Computed values

compound, symmetry, functional, result
Al4PAs3, Amm2, optB88-vdW, volume of the conventional unit cell (16 atoms) 371.7 Å³
Zr2CrAl3, P63/mmc, DFT-r2SCAN, volume of the conventional unit cell 212.5 Å³; number of atoms in the cell 12
SnHfO4, Cmmm, DFT-PBE, cell volume (12 atoms) 152.6 Å³
Rh, Fm-3m, CHGNet 0.3.0 (machine-learned potential), unit cell volume (4 atoms) 56.95 Å³
Rb2TeO3 (rubidium tellurite), C2/m, DFT-r2SCAN, cell volume V 561.8 Å³; number of atoms in the cell 24
vacancy-ordered double perovskite cesium hexabromoplatinate(IV), -, r2SCAN+rVV10, unit cell volume 1187 Å³; number of atoms in the cell 36; volume per atom 32.97 Å³
SrCu2GaSn, Imm2, DFT-r2SCAN, cell volume (Z = 2) 204.1 Å³; volume per atom 20.41 Å³
PdAg2O2, Immm, DFT-r2SCAN, unit cell volume 136.2 Å³; number of atoms in the cell 10
Bi2SSeTe, R3m, PET-MAD-S 1.6+D3(BJ) (machine-learned potential), "unit-cell volume (hexagonal axes, 15 atoms) 441.6 Å³"
HgCdS2, R3m, PBE+D3(BJ), "unit cell volume (hexagonal axes, 12 atoms) 308.7 Å³; volume per atom 25.72 Å³"
Ga4BaK2Si8Te24, P422, r2SCAN+rVV10, conventional cell volume (Z = 1) 1389 Å³; volume per atom 35.61 Å³
TaN (tantalum(III) nitride), P-62m, DFT-HSE06, unit-cell volume (6 atoms) 67.53 Å³
CaKCO3F, P-6m2, PET-OMat-S (machine-learned potential), cell volume V 104.0 Å³; number of atoms in the cell 7
CdGa2Se4 (cadmium selenogallate), P-42m, DFT-r2SCAN, cell volume 182.4 Å³; number of formula units Z 1; volume per atom 26.06 Å³
Be3Ni5Si4, R-3m, DFT-r2SCAN, "volume of the unit cell (hexagonal axes, 36 atoms) 387.4 Å³"
SnTiPbSrO6, Pmm2, MACE-MPA-0 (machine-learned potential), conventional cell volume 134.4 Å³; number of formula units Z 1; volume per atom 13.44 Å³
Si2SO3, C2, DFT-PBEsol, unit cell volume (12 atoms) 200.1 Å³
InZrPt2, Fm-3m, DFT-r2SCAN, conventional cell volume 289.3 Å³; number of atoms in the cell 16
In4AsP3, Cm, PET-OMat-S (machine-learned potential), unit cell volume 435.6 Å³; number of formula units Z 2; volume per atom 27.22 Å³
IrB (iridium monoboride), I41md, DFT-r2SCAN, unit cell volume 84.73 Å³; number of formula units Z 4
Ta2SiGe, Cmmm, DFT-PBEsol, cell volume V 127.5 Å³; number of atoms in the cell 8
Zr2WHfSi4, Pm, SevenNet-0 (machine-learned potential), unit-cell volume (Z = 1) 134.0 Å³; volume per atom 16.76 Å³
TiPN3, C2/c, DFT-r2SCAN, unit cell volume 393.2 Å³; number of formula units Z 8
Al2Co4Ir, R3m, MACE-MPA-0 (machine-learned potential), unit-cell volume (hexagonal axes) 262.7 Å³; number of atoms in the cell 21